Calculations on Zr3Os [P4/mmm] with r²SCAN yield a cell volume (Z = 1) of 80.88 Å³.
With r²SCAN, we obtain for CaSnMoO6 [P312] a unit cell volume of 119.9 Å³ and a number of atoms in the cell of 9.
Calculations on B2 AlRu with RPBE yield a volume of the unit cell of 27.63 Å³, a number of atoms in the cell of 2 and a volume per atom of 13.81 Å³.
Calculations on CoGa4 [I4/mmm, #139] with r²SCAN yield a unit-cell volume of 157.5 Å³ and a number of formula units Z of 2.
Calculations on Nb14MoIn [P4/mmm, #123] with r²SCAN yield a volume of the conventional unit cell (16 atoms) of 289.1 Å³.
With PBEsol, we obtain for ScGaN2 [P3m1] a unit-cell volume (4 atoms) of 51.15 Å³.
With PBE, we obtain for titanium orthosilicate [Cmmm, #65] a unit cell volume (12 atoms) of 112.2 Å³ and a volume per atom of 9.349 Å³.
Calculations on Zn3S2Se [P3m1, #156] with PBEsol yield a volume of the unit cell of 121.6 Å³ and a number of formula units Z of 1.